DFT results

When Ba3Cl3F6In in P6_3/m (evaluated at temperature T = 300 K) is calculated with DFT (r2SCAN), the a-axis phonon thermal conductivity κph is 0.96 W/m-K, the b-axis lattice thermal conductivity is 0.96 W/m-K and the c-axis phonon thermal conductivity kph is 1.9 W/m-K. We ran DFT (r2SCAN) on CaAg2F8 in I422 (at 300 K) and found that its a-axis phonon thermal conductivity κph is 1.4 W/m-K, its b-axis lattice thermal conductivity is 1.4 W/m-K and its c-axis phonon thermal conductivity kph is 1.7 W/m-K. When InS in C2/m (at 300 K) is calculated with r²SCAN+rVV10, the a-axis phonon thermal conductivity κph is 8.4 W/m-K, the b-axis lattice thermal conductivity is 6.6 W/m-K and the c-axis phonon thermal conductivity kph is 2.6 W/m-K. We ran DFT (r2SCAN) on CCl2N2Sr2 in C2/m (evaluated at temperature T = 600 K) and found that its phonon thermal conductivity is 2.0 W/m-K, its volumetric heat capacity at constant volume is 1.77 MJ/(m³ K) and its heat-capacity-weighted mean anharmonic linewidth relative to frequency (%) is 5.6.